DFT results

With HSE12s, we obtain for trigonal CaBeZnTe3 (#156) a cell volume V (Z = 1) of 185.0 Å³ and a volume per atom of 30.84 Å³.
Calculations on monoclinic ZrTi3Si2Ge2 (#6) with revPBE yield a cell volume V (8 atoms) of 133.5 Å³.
Calculations on Ta2NiMo6 (C2/m) with DFT-PBEsol yield a cell volume V (18 atoms) of 276.7 Å³.
Calculations on orthorhombic Nb3W3Al2 (#25) with DFT-PBE yield a cell volume V (Z = 1) of 132.0 Å³.
With MACE-MPA-0 (machine-learned potential), we obtain for trigonal Hf3TiNb2N6 (#164) a cell volume V of 133.7 Å³ and a number of formula units Z of 1.
Calculations on Mg3AlN3 (P4/mmm) with HISS yield a cell volume V (7 atoms) of 82.91 Å³.
Calculations on orthorhombic InAlO3 (#62) with DFT-r2SCAN yield a cell volume V (20 atoms) of 195.6 Å³ and a volume per atom of 9.780 Å³.
With r2SCAN+D4, we obtain for C7H8S2 (P1) a cell volume V (17 atoms) of 202.5 Å³.